Simulation summary

formula & symmetry & functional & result \\
\hline
WBeC & Pnma & r²SCAN & volume of the conventional unit cell 108.6 Å³; number of formula units Z 4 \\
NaCd2Zn2P3 & R-3m, rhombohedral & r²SCAN & volume of the conventional unit cell (hexagonal axes, Z = 3) 501.4 Å³ \\